formula	symmetry	method	result
Ra2YNbO6	Fm-3m	DFT-r2SCAN	highest NQR line (O) 0.079 MHz
cubic ScAgCs2I6	Fm-3m	r²SCAN+rVV10	highest NQR line (I) 141 MHz